Calculated properties

Zr₅Al₂SiN (space group C2/m) was studied in a learned potential, harmonic, on a structure that the potential relaxed and DFT didn't, where its first phononic band gap edge ratio from a machine-learned interatomic potential (upper/lower, 1 when there is no gap) equals 1.12, its EZP (ML potential) equals 43.6 meV atom⁻¹ and its vibrational entropy at 298 K from a machine-learning potential equals 237.6 J/(mol K).

Zn2Al3 (space group C2/m) was studied in DFT-r2SCAN, where its distance to the convex hull equals 59 meV atom⁻¹, its cohesive energy of the solid equals 2.68 eV/atom, its total density of states (TDOS) at EF equals 0.36 per eV per atom, its band-structure Sommerfeld coefficient γ_band equals 4.20 mJ/(mol K²) and its density ρ equals 4.48 g/cm³.

Mg₃Co₄Si₄ (space group I4̄3m) was studied in DFT-PBEsol, where its lowest ω_opt(Γ) (< 0 if imaginary) equals 94.98 1/cm, its mean linear expansion coefficient α at 300 K equals 8.019 ×10⁻⁶ K⁻¹, its Grüneisen parameter at 300 K equals 1.254, its heat capacity at constant pressure (300 K) equals 244.5 J/(mol K) and its S(298.15 K) equals 295.2 J/(mol K).

Sc5Rh6Ga (space group Immm) was studied in DFT-r2SCAN, where its distance to the convex hull equals 19 meV atom⁻¹, its cohesive energy of the solid equals 5.68 eV/atom, its total density of states (TDOS) at EF equals 0.21 per eV per atom, its band-structure Sommerfeld coefficient γ_band equals 6.0 mJ/(mol K²) and its density ρ equals 7.92 g/cm³.

Within DFT-r2SCAN, La₃Au₇Ge₄ (space group C2/m) is found to have a distance to the convex hull of 30 meV atom⁻¹, a cohesive energy of the solid of 4.32 eV/atom, a total density of states (TDOS) at EF of 0.35 per eV per atom, a band-structure Sommerfeld coefficient γ_band of 11.8 mJ/(mol K²), a density ρ of 11.79 g/cm³ and an energy of formation including the spin-orbit interaction of -0.673 eV/atom.

Within DFT-r2SCAN, Y2Ru4IrB4 (space group Fmmm) is found to have a distance to the convex hull of 13 meV atom⁻¹, a cohesive energy of the solid of 6.56 eV/atom, a total density of states (TDOS) at EF of 0.53 per eV per atom, a band-structure Sommerfeld coefficient γ_band of 13.8 mJ/(mol K²), a density ρ of 9.03 g/cm³ and an energy of formation including the spin-orbit interaction of -0.618 eV/atom.

Li3Pd2Sb (space group I41/amd) was studied in DFT-r2SCAN, where its distance to the convex hull equals 34 meV atom⁻¹, its cohesive energy of the solid equals 3.15 eV/atom, its total density of states (TDOS) at EF equals 0.23 per eV per atom, its band-structure Sommerfeld coefficient γ_band equals 3.18 mJ/(mol K²), its density ρ equals 6.42 g/cm³ and its energy of formation including the spin-orbit interaction equals -0.571 eV/atom.

Within DFT-r2SCAN, BaPdCu₅P₂ (space group P4/mmm) is found to have a distance to the convex hull of 37 meV atom⁻¹, a cohesive energy of the solid of 4.00 eV/atom, a total density of states (TDOS) at EF of 0.36 per eV per atom, a band-structure Sommerfeld coefficient γ_band of 7.74 mJ/(mol K²) and a density ρ of 6.94 g/cm³.

Within DFT-r2SCAN, Ba3Au3In (space group C2/m) is found to have a distance to the convex hull of 37 meV atom⁻¹, a cohesive energy of the solid of 3.41 eV/atom, a total density of states (TDOS) at EF of 0.61 per eV per atom, a band-structure Sommerfeld coefficient γ_band of 10.01 mJ/(mol K²), a density ρ of 8.16 g/cm³ and an energy of formation including the spin-orbit interaction of -0.726 eV/atom.

NiPt (space group Amm2) was studied in PBEsol+DMFT, where its γ equals 21.96 mJ/(mol K²). Measurements on Pt0.5Ni0.5 (alloy, disordered fcc, Fm-3m) find a Sommerfeld coefficient of 12.81 mJ/(mol K²) (polycrystal, disordered, low-temperature specific heat).

barium bromate (Ba(BrO3)2) (space group Fdd2) was studied in DFT-r2SCAN, where its heat capacity at constant volume (50 K) equals 67.5 J/(mol K), its heat capacity at constant volume (100 K) equals 109.8 J/(mol K), its heat capacity at constant volume (200 K) equals 150.3 J/(mol K), its heat capacity at constant volume (298 K) equals 175.5 J/(mol K), its heat capacity at constant volume (600 K) equals 207.0 J/(mol K) and its heat capacity at constant volume (1000 K) equals 217.8 J/(mol K).

Within DFT-r2SCAN, Ti₂AgN (space group Pmmn) is found to have a distance to the convex hull of 36 meV atom⁻¹, a cohesive energy of the solid of 5.31 eV/atom, a total density of states (TDOS) at EF of 0.31 per eV per atom, a band-structure Sommerfeld coefficient γ_band of 2.96 mJ/(mol K²) and a density ρ of 6.73 g/cm³.

Within DFT-r2SCAN, La₂MgHf (space group P4/mmm) is found to have a distance to the convex hull of 170 meV atom⁻¹, a cohesive energy of the solid of 3.88 eV/atom, a total density of states (TDOS) at EF of 0.98 per eV per atom, a band-structure Sommerfeld coefficient γ_band of 9.24 mJ/(mol K²), a density ρ of 6.71 g/cm³ and an energy of formation including the spin-orbit interaction of 0.100 eV/atom.

rock-salt muriate of potash (KCl) was studied in DFT-PBEsol, where its mean linear expansion coefficient α at 300 K equals 38.27 ×10⁻⁶ K⁻¹, its Grüneisen parameter at 300 K equals 1.608, its heat capacity at constant pressure (300 K) equals 51.24 J/(mol K) and its S(298.15 K) equals 83.02 J/(mol K). In experiments on KCl (Fm-3m), the linear thermal expansion coefficient is 36.6 10⁻⁶/K (300 K), the Grüneisen parameter is 1.39, the heat capacity is 51.3 J/(mol K) (298 K) and the standard entropy is 83 J/(mol K) (298 K).

Sc₃Ru₃SiAs₂ (space group P6̄2m) was studied in DFT-r2SCAN, where its distance to the convex hull equals 0.0 meV atom⁻¹, its cohesive energy of the solid equals 5.74 eV/atom, its total density of states (TDOS) at EF equals 0.26 per eV per atom, its band-structure Sommerfeld coefficient γ_band equals 5.49 mJ/(mol K²) and its density ρ equals 7.18 g/cm³.

RuNi2Pt2Pd (space group I-4m2) was studied in PBEsol+DMFT, where its γ equals 30.006 mJ/(mol K²).